## SrAl<sub>2</sub>Se<sub>4</sub> (space group Cccm, no. 66), at 300 kelvin
r2SCAN+rVV10 results
median speed (heat carriers along the worst direction): 1.5 km/s
median lifetime (heat carriers along the worst direction): 12 ps

## InS (space group Pnnm, no. 58), at 300 kelvin
r²SCAN results
median speed (heat carriers along the best direction): 1.5 km/s
median lifetime (heat carriers along the best direction): 33 ps

## SrPtSbO<sub>6</sub> (space group P312, no. 149), at 300 kelvin
r²SCAN results
median speed (heat carriers along the best direction): 1.9 km/s
median lifetime (heat carriers along the best direction): 12 ps

## ErAsSe (space group Pnma, no. 62), at 600 kelvin
r²SCAN results
median speed (heat carriers along the worst direction): 1.5 km/s
median lifetime (heat carriers along the worst direction): 5.9 ps

## WSe<sub>2</sub> (space group P-6m2, no. 187), at 300 kelvin
r2SCAN+rVV10 results
median speed (heat carriers along the worst direction): 1.3 km/s
median lifetime (heat carriers along the worst direction): 230 ps

## CoB (space group Pnma, no. 62), at 300 kelvin
r²SCAN results
median speed (heat carriers along the best direction): 3.2 km/s
median lifetime (heat carriers along the best direction): 12 ps

## Sr<sub>2</sub>NCl (space group R-3m, no. 166), at 300 kelvin
r²SCAN results
median speed (heat carriers along the worst direction): 1.8 km/s
median lifetime (heat carriers along the worst direction): 9.6 ps

## CuSeO3 (space group P21/c), at 300 K
r2SCAN+rVV10 results
median speed (heat carriers along the best direction): 2.0 km/s
median lifetime (heat carriers along the best direction): 11 ps

## MgNi<sub>4</sub>O<sub>8</sub> (space group R-3m, no. 166), at 300 kelvin
r2SCAN+U results
median speed (heat carriers along the best direction): 4.0 km/s
median lifetime (heat carriers along the best direction): 14 ps

## SmOBr (space group P4/nmm, no. 129), at 600 kelvin
r2SCAN+rVV10 results
median speed (heat carriers along the best direction): 2.1 km/s
median lifetime (heat carriers along the best direction): 3.3 ps

## Sn<sub>3</sub>Se<sub>2</sub>S<sub>2</sub> (space group C2/m, no. 12), at 300 kelvin
r2SCAN+rVV10 results
median speed (heat carriers along the best direction): 1.7 km/s
median lifetime (heat carriers along the best direction): 6.3 ps

## GaVO3 (space group Cmcm), at 300 K
r2SCAN+U results
median speed (heat carriers along the best direction): 3.6 km/s
median lifetime (heat carriers along the best direction): 7.8 ps

## InBS2 (space group R-3m), at 300 K
r²SCAN results
median speed (heat carriers along the best direction): 1.3 km/s
median lifetime (heat carriers along the best direction): 1.3 ps

## CdGa<sub>4</sub>As<sub>4</sub>S (space group R3m, no. 160), at 300 kelvin
r²SCAN results
median speed (heat carriers along the best direction): 1.8 km/s
median lifetime (heat carriers along the best direction): 33 ps

## CuWO<sub>4</sub> (space group P-1, no. 2), at 600 kelvin
r²SCAN results
median speed (heat carriers along the best direction): 2.4 km/s
median lifetime (heat carriers along the best direction): 5.8 ps

## W<sub>3</sub>MoSe<sub>8</sub> (space group P-6m2, no. 187), at 300 kelvin
r2SCAN+rVV10 results
median speed (heat carriers along the worst direction): 1.3 km/s
median lifetime (heat carriers along the worst direction): 190 ps